Calculated properties

At the DFT-r2SCAN level, orthorhombic V12Ge3As in Pmmm shows a reflectance (450 nm) of 59 %, a reflectance (550 nm) of 60 %, a reflectance (633 nm) of 61 % and a reflectance (650 nm) of 60 %. According to DFT-r2SCAN, orthorhombic CaAu3 in Pmmn has a reflectance (450 nm) of 51 %, a reflectance (550 nm) of 71 %, a reflectance (633 nm) of 70 % and a reflectance (650 nm) of 69 %. According to DFT-r2SCAN, tetragonal Zr2CoAg in P4/mmm has a reflectance (450 nm) of 39 %, a reflectance (550 nm) of 48 %, a reflectance (633 nm) of 51 % and a reflectance (650 nm) of 52 %. According to DFT-r2SCAN, trigonal NbVC in P3m1 has a reflectance (450 nm) of 54 %, a reflectance (550 nm) of 55 %, a reflectance (633 nm) of 54 % and a reflectance (650 nm) of 54 %. According to DFT-r2SCAN, tetragonal ZrV2Ru3 in P4/mmm has a reflectance (450 nm) of 66 %, a reflectance (550 nm) of 63 %, a reflectance (633 nm) of 62 % and a reflectance (650 nm) of 61 %. According to DFT-r2SCAN, monoclinic Y3Pd4Al2 in C2/m has a reflectance (450 nm) of 40 %, a reflectance (550 nm) of 55 %, a reflectance (633 nm) of 61 % and a reflectance (650 nm) of 63 %. At the DFT-r2SCAN level, Sr2IrZn2 in C2/m shows a reflectance (450 nm) of 48 %, a reflectance (550 nm) of 48 %, a reflectance (633 nm) of 48 % and a reflectance (650 nm) of 48 %. According to DFT-r2SCAN, tetragonal La2IrAgC in P4/mmm has a reflectance (450 nm) of 49 %, a reflectance (550 nm) of 45 %, a reflectance (633 nm) of 57 % and a reflectance (650 nm) of 57 %. According to DFT-r2SCAN, cubic CuAuZnAl in F-43m has a reflectance (450 nm) of 65 %, a reflectance (550 nm) of 65 %, a reflectance (633 nm) of 64 % and a reflectance (650 nm) of 63 %. According to DFT-r2SCAN, monoclinic Mg4In2Ga3 in C2/m has a reflectance (450 nm) of 84 %, a reflectance (550 nm) of 84 %, a reflectance (633 nm) of 84 % and a reflectance (650 nm) of 84 %. According to DFT-r2SCAN, BaRhAl9 in P63/mmc has a reflectance (450 nm) of 65 %, a reflectance (550 nm) of 64 %, a reflectance (633 nm) of 66 % and a reflectance (650 nm) of 65 %. According to DFT-r2SCAN, tetragonal FeRhAu2 in P4mm has a reflectance (450 nm) of 62 %, a reflectance (550 nm) of 63 %, a reflectance (633 nm) of 63 % and a reflectance (650 nm) of 63 %.